{"formula": "SrPdIn2", "sg": "Cmcm, orthorhombic", "xc": "r²SCAN", "isochoric heat capacity (50 K) [J/(mol K)]": 52.0, "isochoric heat capacity (100 K) [J/(mol K)]": 82.8, "isochoric heat capacity (200 K) [J/(mol K)]": 94.8, "isochoric heat capacity (298 K) [J/(mol K)]": 97.6, "isochoric heat capacity (600 K) [J/(mol K)]": 99.2, "isochoric heat capacity (1000 K) [J/(mol K)]": 99.6}
{"formula": "BaTe3", "sg": "Cmcm, orthorhombic", "xc": "r²SCAN", "lowest optical phonon at the zone centre (negative if imaginary) [cm⁻¹]": 30.27, "mean linear thermal expansion coefficient at 300 K [10⁻⁶/K]": 25.35, "mean Grüneisen parameter at 300 K": 1.230, "heat capacity at constant pressure at 300 K [J/(mol K)]": 100.84, "entropy at 298.15 K [J/(mol K)]": 214.40}